Computed values

monoclinic Ag2 Ga6 Zn1 in C2/m, No. 12 was studied in r2SCAN, where its density of states at the Fermi level equals 0.24 per eV per atom.
Within r2SCAN+rVV10, orthorhombic Bi5 In1 in Cmmm, No. 65 is found to have an electric field gradient (EFG) Vzz at indium nuclei of 8.13 ×10²¹ V/m², an EFG asymmetry (In) of 0.57, a size of the In NMR quadrupolar coupling CQ of 152 MHz and a frequency of the uppermost In NQR line of 24.6 MHz.
Within r2SCAN, hexagonal Ge1 Sr1 Zn1 in P63/mmc, No. 194 is found to have a colour parameter L* of 76, a CIELAB a* (+ red, − green) of -5, a yellowness (b*) of 16 and a CIE 1976 a,b chroma of 17.
Within r2SCAN-L, orthorhombic Al1 N2 Ti1 in Pmma, No. 51 is found to have an electronic density of states near the Fermi level (within about 0.4 eV) of 0.429 states/eV per atom.
Within r2SCAN, of the electrons alone, at long wavelengths, orthorhombic O4 Sr2 Zr1 in Pbca, No. 61 is found to have a refractive index anisotropy (Δn) of 0.018 and a refractive index (RI) of 1.959.
Within r2SCAN+rVV10 with HSE06 band edges, F-43m CdS(110) on I4/m Ba2CaWO6(112) is found to have a hole barrier from CdS into Ba2CaWO6 of 1.46 eV and an electron barrier from Ba2CaWO6 into CdS of -0.67 eV.
Within r2SCAN, monoclinic Ac1 Br1 Mo1 O4 in C2/m, No. 12 is found to have a V/N of 21.5 Å^3/atom.
Within r2SCAN+rVV10, trigonal Ag1 Br6 Cs1 Se1 in P312, No. 149 is found to have a ⟨q_Bader⟩(Cs) of 0.87 e, a ⟨q_Bader⟩(Ag) of 0.55 e, a ⟨q_Bader⟩(Se) of 0.90 e and a ⟨q_Bader⟩(Br) of -0.39 e.
Within r2SCAN, tetragonal In1 Mg1 Pd4 Sc2 in P4/mmm, No. 123 is found to have a density of states at the Fermi level of 0.53 per eV per atom.
tetragonal Ni1 Ru1 Sb2 Ti2 in I-42d, No. 122 was studied in SevenNet-l3i5 (machine-learned potential), where its V/N equals 18.4 Å^3/atom.
monoclinic K2 Ni2 S4 U1 in C2/m, No. 12 was studied in HSE06, where its calculated band gap Eg equals 1.75 eV.
tetragonal As2 Cu1 La1 in I4/mmm, No. 139 was studied in r2SCAN, where its unscreened Drude plasma energy equals 4.72 eV, its unscreened plasma energy (minimum over polarisation directions) equals 0.90 eV, its ħω of the lowest plasmon equals 14.74 eV, its solar absorptance of an opaque sample equals 49 %, its T_lum (film thickness 10 nm) equals 35 % and its spectral width of the indefinite-permittivity range equals 0.88 eV.
hexagonal Hg4 Na1 Rb1 in P6/mmm, No. 191 was studied in r2SCAN, where its interband part of Im ε(ω) at a photon energy of 0.5 eV equals 1.8, its interband part of Im ε(ω) at a photon energy of 0.75 eV equals 1.1, its interband part of Im ε(ω) at a photon energy of 1 eV equals 0.87, its interband part of Im ε(ω) at a photon energy of 1.25 eV equals 6.1, its interband part of Im ε(ω) at a photon energy of 1.5 eV equals 17 and its interband part of Im ε(ω) at a photon energy of 2 eV equals 11.
trigonal Ag2 Cr1 Ga1 O4 in P-3m1, No. 164 was studied in r2SCAN+U, where its bulk modulus B equals 161 GPa.
monoclinic C12H12N2S2 in P21, No. 4 was studied in r2SCAN+rVV10, where its ⟨q_Bader⟩(C) equals 0.10 e, its ⟨q_Bader⟩(H) equals 0.07 e, its ⟨q_Bader⟩(N) equals -1.26 e and its ⟨q_Bader⟩(S) equals 0.28 e.
cubic Ca2 Cr1 Nb1 O6 in Fm-3m, No. 225 was studied in r2SCAN+U, where its V/N equals 11.8 Å^3/atom.
triclinic C2H20CuLi2N6O22P6 in P-1, No. 2 was studied in r2SCAN+U+rVV10, where its V/N equals 9.7 Å^3/atom.
rhombohedral Ga2 Mg1 O6 Ti1 in R3, No. 146 (at the lattice parameters of MgAl2TiO6) was studied in PBEsol, where its lowest zone-center optical phonon frequency (negative if imaginary) equals 177.5 cm⁻¹.
monoclinic Cl3 Nd1 Sc1 in C2/m, No. 12 was studied in DD-r2SCANH (remark: 4f levels left out), where its Eg^dir − Eg (DD-r2SCANH) equals 0.19 eV.
monoclinic O14 Pt1 Si2 Sr8 in C2, No. 5 was studied in r2SCAN, where its electron Fröhlich parameter αe equals 10.4 and its ⟨ħω_LO⟩ equals 41 meV.
Within HSE06 with spin–orbit coupling, negative charge carriers (e⁻) in cubic As3 Ga4 Sb1 in P-43m, No. 215 is found to have a peak τ-scaled power factor σS²/τ at 300 K under the constraint abs(S) ≥ 100 μV K⁻¹ of 0.91 ×10¹⁰ W/(m K² s) and a peak τ-scaled power factor σS²/τ at 600 K under the constraint abs(S) ≥ 100 μV K⁻¹ of 2.8 ×10¹⁰ W/(m K² s).
Pd8AgBi2 in Immm was studied in r2SCAN, where its density of states at the Fermi level equals 0.41 per eV per atom.
monoclinic Au1 Bi2 Cu1 Mg2 in Pm, No. 6 was studied in r2SCAN, where its ⟨q_Bader⟩(Mg) equals 1.59 e, its ⟨q_Bader⟩(Cu) equals -0.70 e, its ⟨q_Bader⟩(Au) equals -1.50 e and its ⟨q_Bader⟩(Bi) equals -0.49 e.
Within r2SCAN, monoclinic Ca2 Cu1 Ga2 in C2/m, No. 12 is found to have a ⟨q_Bader⟩(Ca) of 1.34 e, a ⟨q_Bader⟩(Cu) of -0.72 e and a ⟨q_Bader⟩(Ga) of -0.98 e.
Within PBEsol, monoclinic Mg2 O4 Sn1 Zn1 in P2/m, No. 10 (under 16 GPa) is found to have a calculated minimum vertical band gap of 1.117 eV.
orthorhombic Cd1 Hf1 Na2 Se2 Te2 in Fmm2, No. 42 was studied in MACE-MPA-0 (machine-learned potential), where its bulk modulus B equals 23 GPa.
monoclinic Bi1 Ir2 Sb1 Ti2 in Pm, No. 6 was studied in HSE06, where its calculated band gap Eg equals 1.64 eV.
orthorhombic Bi1 O3 Rh1 in Pnma, No. 62 was studied in r2SCAN+rVV10, where its formation energy per atom equals -1.14 eV/atom.
monoclinic As1 In3 S3 in Cm, No. 8 was studied in r2SCAN and r2SCAN+rVV10 (remark: signs depend on the cell's orientation), where its electronic contribution to the electro-optic coefficient r42 equals 2.37 pm/V, its electronic contribution to the electro-optic coefficient r11 equals -3.59 pm/V, its electronic contribution to the electro-optic coefficient r23 equals 2.15 pm/V, its electronic contribution to the electro-optic coefficient r62 equals -0.73 pm/V, its electronic contribution to the electro-optic coefficient r53 equals 1.68 pm/V and its electronic contribution to the electro-optic coefficient r51 equals -1.51 pm/V.
Within r2SCAN, Ba7Zr(BO3)6 in R-3 is found to have an energy above the ground-state hull of 0.0 meV/atom, a cohesive energy per atom of 6.47 eV/atom and a theoretical density of 4.82 g/cm^3.
Within r2SCAN, tetragonal Ga1 Ge1 La1 Mg2 in I4mm, No. 107 is found to have a formation energy per atom of -0.57 eV/atom.
hexagonal Bi1 Sc2 Se1 in P63/mmc, No. 194 was studied in vdW-DF-cx, where its V/N equals 22.9 Å^3/atom.